crystal; symmetry; functional; result
Zr5AgSn3; P63/mcm; DFT (r2SCAN); "unit cell volume 391.7 Å³; number of atoms in the cell 18"
Bi2O3; P42/m; DFT (r2SCAN); "unit cell volume 177.7 Å³; number of atoms in the cell 10"
LiCoF6; P-1; r²SCAN+U; "unit cell volume (Z = 1) 88.16 Å³; volume per atom 11.02 Å³"
In2Al4Te5Se; Cm; HSE06+D3; "unit cell volume 775.4 Å³; number of formula units Z 2; volume per atom 32.31 Å³"
ZrTaNb6; Amm2; r²SCAN+SOC; "unit cell volume 297.3 Å³; number of formula units Z 2"
Co3Pt5; Cmmm; DFT (r2SCAN); unit cell volume (16 atoms) 224.2 Å³
HfSi2O6; C2; PW91; "unit cell volume 292.1 Å³; number of atoms in the cell 18"
Fe2WCSn; P4/mmm; DFT (r2SCAN); "unit cell volume 65.47 Å³; number of formula units Z 1"
WTi3; P2/m; DFT (PBEsol); "unit cell volume 64.30 Å³; number of atoms in the cell 4; volume per atom 16.08 Å³"
ScInGa2O6; R3; DFT (PBEsol); "unit cell volume (hexagonal axes) 329.6 Å³; number of formula units Z 3; volume per atom 10.99 Å³"
Na2AgSn2; I41/a; DFT (r2SCAN); unit cell volume (Z = 8) 953.2 Å³
YScAl2N4; R-3m; MACE-MPA-0+D3(BJ) (machine-learned potential); unit cell volume (hexagonal axes, Z = 3) 250.4 Å³
Mg2Cd3S5; R-3m; SevenNet-l3i5 (machine-learned potential); unit cell volume (hexagonal axes, 30 atoms) 592.8 Å³
Sr2SeH2; I4/mmm; r²SCAN+D3(BJ); "unit cell volume 198.6 Å³; number of formula units Z 2; volume per atom 19.86 Å³"
Sc3Ni6Zn2In; Immm; SevenNet-0 (machine-learned potential); "unit cell volume 344.5 Å³; number of formula units Z 2"
MgIr3; Imm2; MS-B86bl; unit cell volume (Z = 2) 113.9 Å³